r2SCAN run on Ca6AuIn5 in Cmmm finished: Im ε_inter at ħω = 3 eV = 8.0, Im ε_inter at ħω = 5 eV = 4.2
r2SCAN run on ordered W0.75Mo0.25 in R-3m finished: Im ε_inter at ħω = 3 eV = 22, Im ε_inter at ħω = 5 eV = 24
r2SCAN run on SrPt2Sb2 in I4/mmm finished: Im ε_inter at ħω = 3 eV = 9.0, Im ε_inter at ħω = 5 eV = 7.3
r2SCAN run on Zr3TiIn in Cmcm finished: Im ε_inter at ħω = 0.5 eV = 78, Im ε_inter at ħω = 0.75 eV = 57, Im ε_inter at ħω = 1 eV = 43, Im ε_inter at ħω = 1.25 eV = 37, Im ε_inter at ħω = 1.5 eV = 33, Im ε_inter at ħω = 2 eV = 21
r2SCAN run on Pd9SnBi2 in P4/mmm finished: Im ε_inter at ħω = 0.5 eV = 46, Im ε_inter at ħω = 0.75 eV = 25, Im ε_inter at ħω = 1 eV = 27, Im ε_inter at ħω = 1.25 eV = 35, Im ε_inter at ħω = 1.5 eV = 38, Im ε_inter at ħω = 2 eV = 33
r2SCAN run on ScZrZn17 in R3m finished: Im ε_inter at ħω = 3 eV = 29, Im ε_inter at ħω = 5 eV = 5.8
r2SCAN run on YRuGe in I4/mmm finished: Im ε_inter at ħω = 0.5 eV = 15, Im ε_inter at ħω = 0.75 eV = 21, Im ε_inter at ħω = 1 eV = 18, Im ε_inter at ħω = 1.25 eV = 24, Im ε_inter at ħω = 1.5 eV = 25, Im ε_inter at ħω = 2 eV = 20
r2SCAN run on LaZn12 in I4/mmm finished: Im ε_inter at ħω = 3 eV = 13, Im ε_inter at ħω = 5 eV = 5.1
r2SCAN run on La2Pd2Al in Immm finished: Im ε_inter at ħω = 0.5 eV = 51, Im ε_inter at ħω = 0.75 eV = 46, Im ε_inter at ħω = 1 eV = 36, Im ε_inter at ħω = 1.25 eV = 30, Im ε_inter at ħω = 1.5 eV = 25, Im ε_inter at ħω = 2 eV = 17
r2SCAN run on CaAu8 in I4/mmm finished: Im ε_inter at ħω = 3 eV = 6.7, Im ε_inter at ħω = 5 eV = 5.5
r2SCAN run on Sr2PdGa2 in C2/m finished: Im ε_inter at ħω = 0.5 eV = 65, Im ε_inter at ħω = 0.75 eV = 45, Im ε_inter at ħω = 1 eV = 30, Im ε_inter at ħω = 1.25 eV = 23, Im ε_inter at ħω = 1.5 eV = 18, Im ε_inter at ħω = 2 eV = 13
r2SCAN+rVV10 run on La4SnSb2Te in I-4m2 finished: Im ε_inter at ħω = 3 eV = 9.9, Im ε_inter at ħω = 5 eV = 8.1
r2SCAN run on Pd2PtAl3 in P4/mmm finished: Im ε_inter at ħω = 0.5 eV = 36, Im ε_inter at ħω = 0.75 eV = 8.6, Im ε_inter at ħω = 1 eV = 3.7, Im ε_inter at ħω = 1.25 eV = 2.0, Im ε_inter at ħω = 1.5 eV = 1.4, Im ε_inter at ħω = 2 eV = 1.6
r2SCAN run on ScNb4S8 in P6_3/mmc finished: Im ε_inter at ħω = 3 eV = 9.1, Im ε_inter at ħω = 5 eV = 11
r2SCAN run on Cu3SiSe2S2 in C2 finished: Im ε_inter at ħω = 0.5 eV = 19, Im ε_inter at ħω = 0.75 eV = 7.2, Im ε_inter at ħω = 1 eV = 3.5, Im ε_inter at ħω = 1.25 eV = 1.4, Im ε_inter at ħω = 1.5 eV = 1.1, Im ε_inter at ħω = 2 eV = 0.42
r2SCAN run on BaIn2Sn2 in I4/mmm finished: Im ε_inter at ħω = 0.5 eV = 24, Im ε_inter at ħω = 0.75 eV = 10, Im ε_inter at ħω = 1 eV = 7.3, Im ε_inter at ħω = 1.25 eV = 8.2, Im ε_inter at ħω = 1.5 eV = 17, Im ε_inter at ħω = 2 eV = 23
r2SCAN run on In5Al in P4/mmm finished: Im ε_inter at ħω = 0.5 eV = 152, Im ε_inter at ħω = 0.75 eV = 102, Im ε_inter at ħω = 1 eV = 65, Im ε_inter at ħω = 1.25 eV = 43, Im ε_inter at ħω = 1.5 eV = 32, Im ε_inter at ħω = 2 eV = 12
r2SCAN run on Y3ScIn12 in P4/mmm finished: Im ε_inter at ħω = 0.5 eV = 48, Im ε_inter at ħω = 0.75 eV = 20, Im ε_inter at ħω = 1 eV = 37, Im ε_inter at ħω = 1.25 eV = 43, Im ε_inter at ħω = 1.5 eV = 39, Im ε_inter at ħω = 2 eV = 28
r2SCAN run on CaLaPtCu in F-43m finished: Im ε_inter at ħω = 3 eV = 9.4, Im ε_inter at ħω = 5 eV = 12
r2SCAN run on SrMg2InSi in I4mm finished: Im ε_inter at ħω = 0.5 eV = 7.1, Im ε_inter at ħω = 0.75 eV = 4.2, Im ε_inter at ħω = 1 eV = 6.1, Im ε_inter at ħω = 1.25 eV = 15, Im ε_inter at ħω = 1.5 eV = 18, Im ε_inter at ħω = 2 eV = 23
r2SCAN run on BaLaNi2As2 in P-3m1 finished: Im ε_inter at ħω = 0.5 eV = 30, Im ε_inter at ħω = 0.75 eV = 19, Im ε_inter at ħω = 1 eV = 12, Im ε_inter at ħω = 1.25 eV = 15, Im ε_inter at ħω = 1.5 eV = 15, Im ε_inter at ħω = 2 eV = 9.6
r2SCAN run on Ca3Zn8 in Immm finished: Im ε_inter at ħω = 3 eV = 4.2, Im ε_inter at ħω = 5 eV = 4.5
r2SCAN run on Rh3CuZn4 in I4/mmm finished: Im ε_inter at ħω = 3 eV = 10, Im ε_inter at ħω = 5 eV = 6.6
r2SCAN run on Ca3Pd20Si6 in Fm-3m finished: Im ε_inter at ħω = 0.5 eV = 38, Im ε_inter at ħω = 0.75 eV = 30, Im ε_inter at ħω = 1 eV = 35, Im ε_inter at ħω = 1.25 eV = 31, Im ε_inter at ħω = 1.5 eV = 29, Im ε_inter at ħω = 2 eV = 13